When PdNi₇ (Fm3̄m) is calculated with GGA-PBE, the volume of the unit cell (32 atoms) is 368.8 Å³.